Computed values

* BiLaNa₂Sb [P4/nmm, tetragonal]: PET-OMat-S (machine-learned potential) unit cell volume 310.9 Å³, number of formula units Z 2
* 2H-zinc(II) selenide: Stillinger-Weber (force field) volume of the conventional unit cell 91.09 Å³, number of atoms in the cell 4
* Pt₅Gd₂Si₂ [P4/mmm, tetragonal]: TM unit cell volume 152.8 Å³, number of formula units Z 1
* PtNiGeSi [P4mm]: PBEsol unit-cell volume 54.83 Å³, number of formula units Z 1
* Ge₃Si₃C₂ [Pmm2, orthorhombic]: r2SCAN unit-cell volume 126.8 Å³, number of formula units Z 1, volume per atom 15.84 Å³
* Nb₂TaSe₆H₃ [Cm, monoclinic]: optB88-vdW unit cell volume (Z = 2) 417.7 Å³, volume per atom 17.40 Å³
* PbSn4S5 [R-3m]: r2SCAN unit cell volume (hexagonal axes) 748.1 Å³, number of formula units Z 3
* GeSc₂Te₄ [I4̄m2, tetragonal]: PET-MAD-S 1.6 (machine-learned potential) cell volume V 413.4 Å³, number of atoms in the cell 14
* Cu₆Te₂SSe₃ [P3m1, trigonal]: PBE+D3(BJ) cell volume (12 atoms) 246.8 Å³, volume per atom 20.57 Å³
* BiSr₂Rb₃O₆ [C2/m, monoclinic]: r2SCAN conventional cell volume (24 atoms) 441.4 Å³
* InB₃P₃Sb [P3m1, trigonal]: PBEsol cell volume (Z = 1) 127.5 Å³, volume per atom 15.94 Å³
* Ti2Co2Al [Immm]: r2SCAN+rVV10 cell volume V 135.0 Å³, number of formula units Z 2
* Au₄Se₄BrCl₃ [P1, triclinic]: PET-OMAD-S+D3(BJ) (machine-learned potential) volume of the conventional unit cell 290.9 Å³, number of formula units Z 1
* cubic CsPbBr3 [Pm-3m]: PBE unit-cell volume (Z = 1) 217.1 Å³
* GaCuBaH₆ [F4̄3m, cubic]: PBE cell volume V (Z = 4) 430.3 Å³
* ZrNi2Si2 [I4/mmm]: r2SCAN conventional cell volume 135.6 Å³, number of atoms in the cell 10, volume per atom 13.56 Å³